DFT results

According to r2SCAN, a neutral N vacancy in Sc2Zr3N6 (C2/m) (N-rich) has an E_f of 2.87 eV.
According to r2SCAN with HSE06 band edges, antisite nitrogen on the indium sublattice in AlIn3N4 (Cm, monoclinic) (site 2a at 0 0 0, in equilibrium with the phases into which the crystal would decompose) (remark: further charges may be stable) has a defect formation energy ΔH_D,q (q = +2, E_F = E_V) of 3.40 eV.
According to HSE12s, neutral antisite aluminum on the zinc sublattice in AlZnMg6 (P-6m2, hexagonal) (48-atom cell) has a density of states within about 0.4 eV of the Fermi energy of 0.346 states/eV per atom.
According to r2SCAN, the (11-1) Nb2SnO7 surface (C2/c, monoclinic) has a surface ionization energy of 8.36 eV.
At the r2SCAN level, TiLi2K2Se4 (C222, orthorhombic) (on the lattice of K2Li2TiTe4) shows a theoretical bandgap of 2.33 eV.
According to PET-OMat-S (machine-learned potential), ZnCo2Sc3 (P4/mmm, tetragonal) has a bulk elastic modulus of 97 GPa.
According to HSE06, a zinc vacancy in Sc2ZnS4 (Fd-3m, cubic) has a trap level E_t − E_v (2+/2−) of 0.50 eV and a trap depth E_c − E_t (2+/2−) of 1.07 eV.
According to r2SCAN, Mo2Ni3P (R-3m) has a bulk elastic modulus of 272 GPa.
At the r2SCAN+rVV10 level, In2BaP2 (P2_1/m, monoclinic) (at 300 K) shows a lattice thermal conductivity (k_L) of 3.1 W/(m K), a lattice thermal conductivity without isotope scattering of 3.1 W/(m K), a κ_L at 100 nm grain size of 2.1 W/(m K), a lattice contribution to the thermal diffusivity of 2.2 mm²/s, a ρc_v of 1.43 MJ/(m³ K) and a heat-capacity-weighted anharmonic linewidth (% of frequency) of 0.97.
According to r2SCAN, VYSrBaO6 (I-4, tetragonal) has a V/N of 13.7 Å^3/atom.
At the r2SCAN+rVV10 level, the ML ZrSe3/Tl(0001) interface (remark: the sheet didn't stay whole) shows an ideal work of separation (unrelaxed) of 0.955 J m⁻², an out-of-plane spacing between the 2D layer and the electrode of 2.932 Å and a WF of the contact of 3.705 eV.
According to HSE06, Hg2MgS3 (Cc, monoclinic) (+3.6% uniaxial strain along [010]) has a theoretical minimum direct energy gap of 1.512 eV, an energy relative to the unstrained structure of 5.187 meV atom⁻¹ and a longitudinal stress in uniaxial tension (+) or compression (−) of 1.880 GPa.